Computed values

crystal & case & method & remark & standard deviation over sites of the vertical level above valence band (charge +1 to 0) [eV] \\
\hline
non-crystalline HfO (atomic ratio Hf:O = 33.3:66.7) & Sn$_{Hf}$ center & HSE06 & this method missed its lab check; a learned potential made the glass; only 3 of 6 sites gave a value & 0.64 \\